DFT results

1. RhCu8 (space group I4/mmm): the RPA on the bulk modulus (on r2SCAN's orbitals) bulk modulus in the random-phase approximation 153 GPa